Calculated properties

We ran DFT-LDA on SnC2Si5 (Cm) and found that its volume of the unit cell is 234.7 Å³, its number of formula units Z is 2 and its volume per atom is 14.67 Å³.
We ran SevenNet-l3i5 (machine-learned potential) on zircon-type scandium arsenate (I4$_{1}$/amd, no. 141) and found that its unit cell volume (Z = 4) is 288.2 Å³.
We ran r²SCAN on Yb$_{4}$Zr$_{3}$TiO$_{12}$ (P$\bar{1}$, no. 2) and found that its unit-cell volume is 249.8 Å³, its number of formula units Z is 1 and its volume per atom is 12.49 Å³.
We ran r²SCAN on Ca$_{2}$Zr$_{3}$O$_{8}$ (P2$_{1}$, no. 4) and found that its unit cell volume is 1016 Å³ and its number of formula units Z is 6.
When antifluorite sodium telluride is calculated with GGA-PBE, the unit cell volume is 394.8 Å³ and the number of formula units Z is 4.
When BaCaPBr (R3m, no. 160) is calculated with GGA-PBEsol, the unit-cell volume (hexagonal axes) is 370.2 Å³ and the number of atoms in the cell is 12.
When Sn$_{3}$SeS$_{5}$ (P3m1, no. 156) is calculated with PET-MAD-S 1.6+D3(BJ) (machine-learned potential), the unit cell volume (Z = 1) is 210.4 Å³.
When body-centered cubic nickel is calculated with MEAM (force field), the unit cell volume is 21.82 Å³ and the number of atoms in the cell is 2.
We ran CHGNet 0.3.0 (machine-learned potential) on ZnMn$_{2}$Te$_{4}$ (Fd$\bar{3}$m, no. 227) and found that its cell volume V (Z = 8) is 1555 Å³.
When ZrSiO$_{4}$ (zirconium silicate) (Cmmm, no. 65) is calculated with PET-OMat-S (machine-learned potential), the unit cell volume (Z = 2) is 126.4 Å³.
We ran r²SCAN on YAgSi (P$\bar{6}$2m, no. 189) and found that its unit-cell volume is 180.0 Å³ and its number of atoms in the cell is 9.
When CaCNBi (R3m, no. 160) is calculated with PET-OMat-S (machine-learned potential), the volume of the unit cell (hexagonal axes, Z = 3) is 289.6 Å³.
We ran r²SCAN on AgHg$_{3}$Te$_{3}$I (Cm, no. 8) and found that its unit cell volume is 1146 Å³, its number of formula units Z is 4 and its volume per atom is 35.81 Å³.
We ran GGA-PBEsol on marcasite-type osmium diphosphide (Pnnm, no. 58) and found that its unit-cell volume is 87.29 Å³ and its number of atoms in the cell is 6.
When ZnTaNbO$_{6}$ (Cm, no. 8) is calculated with r²SCAN, the unit-cell volume is 414.0 Å³ and the number of formula units Z is 4.
When CaAgIn$_{2}$ (Cmcm, no. 63) is calculated with PET-OMat-S (machine-learned potential), the unit-cell volume is 399.2 Å³, the number of atoms in the cell is 16 and the volume per atom is 24.95 Å³.
We ran r2SCAN+rVV10 on BeAlF$_{5}$ (Cc, no. 9) and found that its cell volume V is 294.0 Å³ and its number of atoms in the cell is 28.
When face-centered cubic palladium is calculated with vdW-DF2, the unit cell volume (4 atoms) is 68.39 Å³.
We ran r2SCAN+rVV10 on LaNd$_{2}$Ir (Pnma, no. 62) and found that its unit cell volume (Z = 4) is 479.4 Å³.
When SiO$_{2}$ (silica) (P6$_{3}$22, no. 182) is calculated with PET-OMat-S+D3(BJ) (machine-learned potential), the volume of the conventional unit cell (12 atoms) is 187.6 Å³.
We ran MACE-MPA-0 (machine-learned potential) on LaCo$_{3}$Rh$_{2}$ (Cmmm, no. 65) and found that its cell volume V (Z = 2) is 191.7 Å³.
We ran rev-vdW-DF2 on Mo$_{2}$S$_{3}$Te (P3m1, no. 156) and found that its unit cell volume is 116.9 Å³, its number of formula units Z is 1 and its volume per atom is 19.48 Å³.
We ran SevenNet-0 (machine-learned potential) on CdZn2O3 (Cm) and found that its cell volume (Z = 4) is 333.0 Å³ and its volume per atom is 13.87 Å³.
When Co$_{3}$NiRu$_{4}$ (Im$\bar{3}$m, no. 229) is calculated with DFT-LDA, the volume of the conventional unit cell is 186.6 Å³ and the number of formula units Z is 2.